Simulation summary

crystal & space group & method & heat of formation [eV atom⁻¹] \\
\hline
cesium bis(fluorosulfonyl)amide (CsNS2O4F2) & No. 14 & r2SCAN & -1.50 \\
half-Heusler TiNiSb & - & optB86b-vdW & -0.50 \\